DFT-r2SCAN predicts that beta-CuB4O7(010) surface (top layer O, then 2 B (out of B2O4), Cu, 4 O (out of B2O4) and 2 O) has an empty surface states below conduction bottom of 1.25 eV and a tensile surface stress averaged over directions of 0.8 N/m.
PET-OMat-S (machine-learned potential) gives IrPtBaSi2 in I-4m2 a formation energy of -0.78 eV per atom.
DFT-r2SCAN gives Ni2BaSi in Pmmn a highest phonon energy of 48 meV.
r²SCAN+rVV10 predicts that In2BiLaTe4 in P2/m has an elastic constant (C46) of 17.3 GPa.
MS-PBEl predicts that Nb5Ni in Cmmm has a density of states within about 0.2 eV of the Fermi level of 0.974 states/eV per atom.
r²SCAN+SOC gives TaCuS3 in Pnma (remark: The undoped crystal's own electrons and holes change the coefficient by 10 μV/K or more up to 10¹⁹ per cm³ at 600 K and up to 10²⁰ at 900 K, and the second set's often at heavier doping and lower temperature too. Those values, of which some even have their sign reversed, hang on the gap, and on giving electrons and holes the same relaxation time. r2SCAN usually makes a gap too narrow) a undoped conductivity over relaxation time (c, 300 K) of 5.3e-06 ×10¹⁸ per Ω m s, a undoped conductivity over relaxation time (c, 600 K) of 0.0046 ×10¹⁸ per Ω m s and a undoped conductivity over relaxation time (c, 900 K) of 0.053 ×10¹⁸ per Ω m s.
r²SCAN+U+rVV10 and HSE06 gives MnZrF6·5H2O in C2 (remark: signs depend on the cell's orientation) a piezoelectric stress coefficient (e14) of 0.09 C/m², a piezoelectric stress coefficient (e16) of 0.05 C/m², a piezoelectric stress coefficient (e21) of -0.04 C/m², a piezoelectric stress coefficient (e22) of -0.03 C/m², a piezoelectric stress coefficient (e23) of -0.10 C/m² and a piezoelectric stress coefficient (e25) of -0.08 C/m².
DFT-r2SCAN predicts that Pd12Ca2P7 in P-3 has a mean Bader basin volume (Ca) of 12.8 Å³, a mean Bader basin volume (Pd) of 16.1 Å³ and a mean Bader basin volume (P) of 15.5 Å³.
DFT-r2SCAN predicts that SnHf3B in Cmcm has an interband ε2 (0.5 eV) of 30, an interband ε2 (0.75 eV) of 18, an interband ε2 (1 eV) of 16, an interband ε2 (1.25 eV) of 17, an interband ε2 (1.5 eV) of 16 and an interband ε2 (2 eV) of 17.
DFT-r2SCAN gives CrTaSi in P-62m an interband ε2 (3 eV) of 22 and an interband ε2 (5 eV) of 9.7.
DFT-r2SCAN predicts that AuAgF5(011) surface in P-1 (top layer F, then F and AgAuF) has an empty surface states below conduction bottom of 0.33 eV and a tensile surface stress averaged over directions of 0.6 N/m.
DFT-r2SCAN gives LaCu3P2 in C2/m a states at the Fermi level of 0.13 per eV per atom.
r²SCAN+rVV10 gives SnEu2LaN in P4/mmm a nearest neighbours (Eu–N) of 2.52 Å, a nearest neighbours (La–N) of 2.53 Å and a nearest neighbours (La–Sn) of 3.56 Å.
r²SCAN+rVV10 predicts that Ca2Ge4AsP3 in Pm (+6.75% [010]/[001] shear strain) has a lowest optical phonon at the zone centre (negative if imaginary) of 62.98 cm⁻¹.
DFT-HSE06 gives MgB4 in Pnma (temperature: 300) a lattice thermal conductivity along c at 300 K by the Boltzmann equation in HSE06 of 13.93 W/(m K).
DFT-r2SCAN predicts that NpNiSrS3 in Cmcm has an other spins edge below the valence band top of 0.25 eV and an other spins edge above the conduction band bottom of 0.90 eV.
r²SCAN shifted to the HSE06 gap predicts that Cs3DyF6 in C2/m has a refractive index at long wavelengths of 1.48, an electronic permittivity of 2.18, a refractive index at 589 nm of 1.48, a birefringence at long wavelengths of 0.001, a birefringence at 589 nm of 0.001 and a Abbe number of 83.
DFT-r2SCAN gives CsCo3O6 in Cmcm a density of 4.71 g/cm³, an energy above competing phases of -16 meV/atom and a cohesive energy of 4.57 eV/atom.
DFT-r2SCAN gives a neutral Y vacancy in BaY2O4 in Pnma (site 4c at 0.07 0.25 0.39, Y-rich) a unrelaxed formation energy of 14.96 eV and a change of net moment of 1 μB.
DFT-r2SCAN predicts that NpAs2 in P4/nmm has an electrons per atom (filled shells, Np 6d) of 2.6, an electrons per atom (filled shells, Np 5f) of 4.0, a band centre from the Fermi level (filled shells, Np 5f) of -1.02 eV, an electrons per atom (filled shells, As 4s) of 1.5, a band centre from the Fermi level (filled shells, As 4s) of -10.25 eV and an electrons per atom (filled shells, As 4p) of 3.3.
DFT-r2SCAN gives Pt3Co2Cr in Cmmm a field gradient Vzz (Cr) of 1.15 ×10²¹ V/m², a field gradient's asymmetry (Cr) of 0.69, a quadrupole coupling size (Cr) of 4.16 MHz and a highest NQR line (Cr) of 2.24 MHz.
PET-OMAD-S+D3(BJ) (machine-learned potential) predicts that CdBr2 in P3m1 has a volume of 26.8 Å³ per atom.
MACE-MPA-0 (machine-learned potential) predicts that BeZn3N2O in P4/mmm has a bulk modulus of 148 GPa.
DFT-r2SCAN gives NbRhO4 in I4_1md (T = 300 K) a frequency below which heat is carried (50%) of 82 cm-1 and a frequency below which heat is carried (90%) of 221 cm-1.
DFT-r2SCAN predicts that Ga4NiCo3 in P4/mmm has a volume of 11.8 Å³ per atom.
HISS gives the (100) surface of Mg4Rh3Cu in I4/mmm (8.7 Å film) a density of states within about 0.2 eV of the Fermi level of 0.226 states/eV per atom.
r²SCAN+rVV10 gives Cu3Se2S in P6_3/mmc a volume of 18.4 Å³ per atom.
DFT-r2SCAN gives ZrScCS in P-3m1 a band centre from the Fermi level (filled shells, S 3p) of -4.72 eV.
HISS gives Ru3Ge in Pm-3m a bulk modulus of 226 GPa.
r²SCAN+rVV10 with HSE06 band edges gives Cl on S's site in Hf2TiS6 in C2/m (site 4i at 0.37 0 0.98, in the growth that favours it most) (remark: further charges may be stable) a formation energy with Fermi level at valence band top (charge +1) of -0.85 eV and a formation energy with Fermi level at valence band top (charge 0) of 0.20 eV.
r²SCAN+rVV10 shifted to the HSE06 gap gives Na2Pb3CeSe6 in C2/m a refractive index at long wavelengths of 2.94, an electronic permittivity of 8.66, a refractive index at 589 nm of 3.65, a birefringence at long wavelengths of 0.167, a birefringence at 589 nm of 0.658 and an onset of direct absorption at 1 per μm of 1.81 eV.
r²SCAN+rVV10 with HSE06 band edges predicts that the V_Ba defect in BaTe in P6_3/mmc (growth conditions giving the lowest defect formation energy) has a formation energy with Fermi level in mid gap of 1.28 eV.